DFT results

Zr2CoGa3 [Cm]
functional: DFT (r2SCAN)
log moment slope with log volume: 2.14
hydrostatic bulk modulus: 127 GPa

GdTl3 [Pm-3m]
functional: DFT (r2SCAN)
log moment slope with log volume: 0.10
hydrostatic bulk modulus: 53.3 GPa